{"compound": "Ti2Sn3O10", "space_group": "Cmm2", "system": "conduction-band electrons", "method": "r²SCAN + spin-orbit coupling", "peak relaxation-time-normalized power factor at 300 K [×10¹⁰ W/(m K² s)]": 3.0, "peak relaxation-time-normalized power factor at 600 K [×10¹⁰ W/(m K² s)]": 5.8, "peak relaxation-time-normalized power factor at 900 K [×10¹⁰ W/(m K² s)]": 8.1}
{"compound": "ilmenite-type zinc metagermanate", "space_group": "R-3", "system": "Te substituting for Zn (Te(Zn)), 1 in 8", "method": "DD-RSH-CAM", "remark": "doubtful", "theoretical largest E_g near the Fermi energy [eV]": 2.648}
{"compound": "LiIn2NpCl6", "space_group": "C2/m", "method": "r²SCAN+rVV10", "site-projected magnetic moment of Np [μ_B]": 3.66}
{"compound": "V6NiGa", "space_group": "Pm-3", "method": "SevenNet-0 (machine-learned potential)", "remark": "without LO-TO splitting", "highest optical phonon frequency at Γ [cm-1]": 211}